First-principles data

Compound	Symmetry	Functional	Result
Ba2InO3Br	P4/nmm	r²SCAN+rVV10	cell volume (Z = 2) 277.8 Å³
YBiO₄	P2/c	SevenNet-0+D3(BJ) (machine-learned potential)	cell volume 161.6 Å³; number of atoms in the cell 12
NaF (sodium fluoride)	P6₃/mmc	r²SCAN	cell volume 58.34 Å³; number of formula units Z 2
Cu₂ZnTcO₆	P1̄	r²SCAN	cell volume 271.2 Å³; number of formula units Z 2; volume per atom 13.56 Å³
Pd₈Al	I4/mmm	r²SCAN	cell volume (Z = 2) 264.7 Å³
CuGaI₃Cl	P1	r²SCAN+rVV10	cell volume (Z = 1) 198.4 Å³
NiPd	Pm3̄m	r²SCAN	cell volume 25.92 Å³; number of atoms in the cell 2; volume per atom 12.96 Å³
LaHfAs	P4/nmm	PET-MAD-S 1.6 (machine-learned potential)	cell volume 145.7 Å³; number of atoms in the cell 6; volume per atom 24.28 Å³
EuRhPd	P4₁22	r²SCAN	cell volume 225.4 Å³; number of formula units Z 4; volume per atom 18.78 Å³
GeSb₂SeTe₃	R3m	LDA	cell volume (hexagonal axes, 21 atoms) 600.7 Å³
ZrVWSi6	Fmm2	PBEsol	cell volume 505.6 Å³; number of atoms in the cell 36
In2O3	P-3m1	PBEsol	cell volume (Z = 1) 61.69 Å³
Ru₃Al₄	Cm	MACE-MPA-0 (machine-learned potential)	cell volume 204.8 Å³; number of formula units Z 2
PbSnBr₆	R3	PBE+D3(BJ)	cell volume (hexagonal axes, Z = 3) 817.5 Å³
Cs₂RbLaF₆	P2₁/c	r²SCAN	cell volume (Z = 2) 479.8 Å³
LaRh₂P₂	I4/mmm	r²SCAN	cell volume 339.8 Å³; number of formula units Z 4; volume per atom 16.99 Å³